DFT results

## yttrium niobium silicide Y₂Nb₃Si₄ (space group P2₁/c, #14)
r²SCAN results
energy above hull (E_hull): 0.0 meV atom⁻¹
crystal binding energy relative to isolated atoms: 6.00 eV/atom
electronic density of states at the Fermi level N(E_F): 0.47 per eV per atom
bare Sommerfeld coefficient: 9.90 mJ/(mol K²)
mass per unit volume: 5.82 g/cm³

## intermetallic ZrCrIr₆ (space group P4/mmm, #123)
PBEsol+DMFT results
Sommerfeld parameter γ: 18.584 mJ/(mol K²)